Task: estimate the r2SCAN result for Ti2CN in P63/mmc.
Answer: magnetic moment 0.00 μB per formula unit

Q: What does HSE06 give for Zn2(NH2)F3 in Cm?
A: The magnetic moment is 0.00 μB/formula unit.

Q: What does r2SCAN+rVV10 give for GdBrCl in Pm?
A: The magnetic moment per formula unit is 0.00 μB.

Task: estimate the r2SCAN+U+rVV10 result for Fe3Cl8 in P3121.
Answer: total spin moment 0.00 μB/formula unit

Task: estimate the HSE06 result for Rb3BiO3 in P213.
Answer: total spin moment 0.00 μB per formula unit

Q: What does r2SCAN give for InS in Pnnm?
A: The total spin moment is 0.00 μB per formula unit.

Q: What does r2SCAN+rVV10 give for Ba2AuO2Br in R-3m?
A: The net moment per formula unit is 0.00 μB.

Q: What does r2SCAN give for Ca4PbTi3O12 in P-1?
A: The net moment is 0.00 μB/formula unit.

Task: estimate the r2SCAN result for ScCoAsTe in P3m1.
Answer: magnetic moment per formula unit 0.00 μB

Q: What does r2SCAN give for Ti2CoNiPt2Al2 in P-4m2?
A: The net moment per formula unit is 0.00 μB.

Task: estimate the PBEsol result for DyLu3Hg4 in Im-3m (remark: 4f moments left out).
Answer: net moment 0.00 μB/formula unit

Q: What does PBE give for Sr2ScRuO6 in P21/c?
A: The magnetic moment per formula unit is 0.00 μB.

Q: What does r2SCANh give for Ba2TiSnO6 in Fm-3m?
A: The total spin moment per formula unit is 0.00 μB.

Q: What does r2SCAN+rVV10 give for BaCuGa3 in I4mm?
A: The net magnetic moment is 0.00 μB per formula unit.

Task: estimate the r2SCAN+SOC result for VPd2Al in Fm-3m (remark: not the ground state).
Answer: net moment per formula unit 2.38 μB

Task: estimate the r2SCAN result for Ba12Ni7 in R-3m (remark: the magnetic order is undecided).
Answer: magnetic moment 4.00 μB/formula unit

Q: What does r2SCAN+U+rVV10 give for KVCl3 in P63/mmc?
A: The total spin moment per formula unit is 0.00 μB.

Task: estimate the r2SCAN result for VMnIrPt in Pmmm (remark: doubtful; another spin order may be lower).
Answer: total spin moment per formula unit 2.19 μB

Q: What does r2SCAN give for ScAg3 in Pm-3m?
A: The total spin moment is 0.00 μB per formula unit.

Q: What does r2SCAN+rVV10 give for In2Ge3Se2Cl2 in P-3m1?
A: The net magnetic moment is 0.00 μB per formula unit.

Task: estimate the r2SCAN result for ReOs in P-6m2.
Answer: magnetic moment per formula unit 0.00 μB

Task: estimate the LDA result for Ba4Sr8Ca in R-3m.
Answer: total spin moment 0.00 μB per formula unit

Q: What does BLYP give for Hf2CoNi6 in C2/m?
A: The magnetic moment per formula unit is 0.64 μB.

Q: What does PBEsol give for RhCo in R-3m (remark: another spin order may be lower)?
A: The total spin moment per formula unit is 2.11 μB.

Q: What does r2SCAN give for Eu2TiWO6 in Fm-3m (remark: the magnetic order is undecided)?
A: The magnetic moment is 13.73 μB/formula unit.

Q: What does LDA give for NpAu2Ge2 in I4/mmm (remark: not the ground state)?
A: The net moment per formula unit is 4.05 μB.

Q: What does r2SCAN+rVV10 give for TlRh2SbO6 in C2/m?
A: The total magnetic moment is 0.00 μB per formula unit.

Task: estimate the PBEsol result for RhPtCu2 in P4/mmm (remark: another spin order may be lower).
Answer: magnetic moment 0.89 μB/formula unit

Q: What does PBEsol+SOC give for CeCuCd in P-62m (remark: doubtful)?
A: The magnetic moment per formula unit is 0.04 μB.

Task: estimate the HSE06 result for Zr(CO3)F2 in Cmm2.
Answer: total magnetic moment 0.00 μB/formula unit

Task: estimate the r2SCAN result for ThIr in Pnma.
Answer: total magnetic moment 0.00 μB/formula unit

Task: estimate the SCAN+rVV10 result for CrIr3 in Pm-3m.
Answer: net magnetic moment 1.28 μB/formula unit